intermetallic Zr3In2 (space group R-3m, no. 166)
functional: PET-OMat-S (machine-learned potential)
volume: 22.7 A^3/atom

Ba2CuSi (barium copper silicide) (space group R3m, no. 160)
functional: r2SCAN+rVV10
volume: 36.1 A^3/atom